Calculated properties

* ordered BaGa2.5Al1.5 (space group P-4m2, no. 115): r2SCAN mean Bader charge (Ba) 1.19 e, mean Bader charge (Ga) -0.57 e, mean Bader charge (Al) 0.16 e